First-principles data

When a tellurium-on-selenium substitution (Te(Se)) in Sn3TiS6Se2 (C2, No. 5) (1 out of 4) is calculated with r2SCAN, the ΔE_sub is 0.63 eV. We ran HSE06 on I41/amd TiO2(112) on Pm-3m SrTiO3(100) (remark: this method missed its lab check) and found that its valence-band offset (TiO2 minus SrTiO3) is -0.36 eV and its conduction-band offset (TiO2 minus SrTiO3) is -0.10 eV. Experiment gives the interface of SrTiO3 with TiO2 (anatase) a valence band offset of 0.2 eV (TiO2's edge is the higher). When Pd5MgLaP2 (P4/mmm, No. 123) is calculated with r2SCAN, the Mg quadrupolar coupling magnitude is 0.475 MHz, the highest ν_NQR(Mg) is 0.142 MHz, the electric field gradient V_zz at P is 7.71 ×10²¹ V/m² and the asymmetry parameter η of the P EFG tensor is 0.00. When Al5Zn7 (C2/m, No. 12) is calculated with r2SCAN, the formation enthalpy is 0.10 eV/atom. When FeTi4P6O24 (P-1, No. 2) (T = 600 K) is calculated with r2SCAN+U, the third-order anharmonic force in classically sampled thermal configurations as a percent of the harmonic force is 18, the percentage contribution of four-phonon processes to the scattering of heat-carrying phonons is 27 and the percentage of lattice thermal conductivity from wave-like tunnelling is 60. We ran vdW-DF3-opt2 on V4Ta2ZrHfGe4 (I4mm, No. 107) and found that its density of states within about 0.4 eV of the Fermi energy is 0.492 states/eV per atom. We ran r2SCAN+rVV10 on Ag2ZnSnTe3S (Cm) and found that its electric field gradient V_zz at Ag is -4.71 ×10²¹ V/m², its asymmetry parameter η of the Ag EFG tensor is 0.47, its electric field gradient V_zz at Zn is -1.64 ×10²¹ V/m², its asymmetry parameter η of the Zn EFG tensor is 0.46, its Zn quadrupolar coupling magnitude is 4.83 MHz and its highest ν_NQR(Zn) is 1.39 MHz. When InPt9Zr2 (P4/mmm, No. 123) is calculated with r2SCAN, the absorptive part of the interband relative permittivity at 0.5 eV is 28, the absorptive part of the interband relative permittivity at 0.75 eV is 29, the absorptive part of the interband relative permittivity at 1 eV is 22, the absorptive part of the interband relative permittivity at 1.25 eV is 25, the absorptive part of the interband relative permittivity at 1.5 eV is 32 and the absorptive part of the interband relative permittivity at 2 eV is 38. When a sulfur-on-molybdenum antisite (S(Mo)) in ordered MoSe1.5S0.5 (P3m1, No. 156) (Wyck. 1a, frac. coords. 0 0 0, most defect-favoring growth limit) is calculated with r2SCAN+rVV10 with HSE06 band edges (remark: further charges may be stable), the E_form at the VBM (q = +1) is 3.84 eV, the E_form at the VBM (q = 0) is 3.60 eV, the E_form at the VBM (q = -1) is 4.31 eV and the E_form at the VBM (q = -2) is 5.60 eV. We ran HSE06 on MgAg2K3F9 (P4/mmm, No. 123) and found that its calculated bandgap energy is 0.00 eV. We ran r2SCAN on Ca2Al2Sn2O9 (Pbcn) and found that its band gap pressure coefficient is 51.0 meV/GPa, its calculated change in band gap per unit volumetric strain is -6.69 eV, its calculated dE_g^dir/d ln V is -6.78 eV and its K is 131 GPa. We ran r2SCAN on ScPd2ZnGa2 (P-3m1) and found that its abs. cross section per particle volume (small sphere in water, 400–700 nm) is 23 μm²/μm³ and its abs. cross section per particle volume (small sphere in water, 700–1350 nm) is 4.9 μm²/μm³. When the copper 2p3/2 core state in In2CuAsTe2 (I-4m2, No. 119) is calculated with HSE06, the electron binding energy with the valence band edge E_v taken as zero is 929.93 eV. We ran r2SCAN+rVV10 on Ba6AsSe2Cl3 (C2/m) and found that its absorptive part of the interband relative permittivity at 3 eV is 2.0 and its absorptive part of the interband relative permittivity at 5 eV is 3.0. We ran r2SCAN+rVV10 on 2H-MoS2 (P6_3/mmc, No. 194) and found that its B/G is 1.67, its longitudinal wave speed c_L is 4.52 km/s, its v_t is 2.61 km/s, its v_m is 2.90 km/s, its Debye temperature (Θ_D) is 328 K and its minimal lattice thermal conductivity (k_min) is 0.78 W/(m K). When MoS2 (P63/mmc) is measured, the longitudinal speed of sound is 3.9 km/s (molybdenite), the transverse speed of sound is 1.85 km/s (molybdenite) and the Debye temperature is 290 K. We ran r2SCAN on In4ScBa3 (P4/mmm, No. 123) and found that its absorptive part of the interband relative permittivity at 3 eV is 8.3 and its absorptive part of the interband relative permittivity at 5 eV is 6.1.